Simulation summary

Within r2SCAN+rVV10, Na$_3$Ho$_2$ScSe$_6$ (C2/m, No. 12) (remark: 4f levels left out) is found to have a calculated least direct gap of 2.48 eV.
Within r2SCAN+rVV10 with HSE06 band edges, H$_{\mathrm{i}}$ in Ba$_2$OSe (Pmn2$_1$, No. 31) (at the chemical potential limit most favorable to the defect) is found to have a formation energy with Fermi level at valence band top (charge +1) of -0.99 eV and a formation energy with Fermi level at valence band top (charge -1) of 3.17 eV.
Within r2SCAN+rVV10, Cmcm YGe(010) on Pnma Sb2Se3(101) is found to have a shortest distance across of 2.77 Å and an interface dipole of -2.76 eV.
hexagonal close-packed Tm was studied in HSE06 hybrid DFT (remark: perhaps far from converged in the k-mesh), where its Debye temperature equals 208 K. As measured, it has a Debye temperature of 200 K.